[r2SCAN] NaAg₂HCl₄ (Fmm2): unit cell volume (Z = 4) = 689.3 Å³, volume per atom = 21.54 Å³
[r2SCAN] Mg4Te3S (Pmm2): conventional cell volume = 244.9 Å³, number of atoms in the cell = 8, volume per atom = 30.61 Å³
[rVV10] LiSe₈ (C2/m): conventional cell volume = 475.0 Å³, number of formula units Z = 2
[PBEsol] MgHfN₂ (I4₁/amd): unit cell volume = 177.5 Å³, number of atoms in the cell = 16
[r²SCAN+D3(BJ)-ATM] K₂CaTiS₄ (P2/m): cell volume V (Z = 1) = 185.5 Å³, volume per atom = 23.19 Å³
[PBE] Si₂GeSn (P3m1): unit cell volume = 99.70 Å³, number of formula units Z = 1
[r2SCAN] Ta₂AlCo₅ (C222): unit cell volume = 201.9 Å³, number of formula units Z = 2
[r2SCAN] CsRbCd₂P₂ (C2/m): unit cell volume (12 atoms) = 377.6 Å³
[PBE] PbS2O3 (P-1): cell volume V (12 atoms) = 215.4 Å³, volume per atom = 17.95 Å³
[HSE06] scandium niobate (ScNbO₄) (I4₁): unit cell volume = 569.8 Å³, number of formula units Z = 8
[r²SCAN+rVV10] KAgFeTe₂ (I-4m2): unit-cell volume = 284.2 Å³, number of atoms in the cell = 10
[rev-vdW-DF2] Ni₅SnSe₂ (Fmmm): unit-cell volume = 491.8 Å³, number of atoms in the cell = 32, volume per atom = 15.37 Å³
[r2SCAN] Zr₂InN MAX phase: unit-cell volume (8 atoms) = 139.8 Å³
[PBEsol] Al₃PAs₂ (P6₃mc): cell volume = 264.9 Å³, number of formula units Z = 2
[rev-vdW-DF2] RuAu₂O₅ (I4mm): unit-cell volume = 224.7 Å³, number of atoms in the cell = 16, volume per atom = 14.04 Å³
[r2SCAN] Ti₂FeCo (Fm-3m): unit cell volume = 211.8 Å³, number of formula units Z = 4